Q: What does r2SCAN+rVV10 give for YN(100) [Fm-3m] grown on CdO(100) [Fm-3m]?
A: The work of separation is 2.49 J/m², the shortest distance across is 2.34 Å and the interface dipole is -0.719 eV.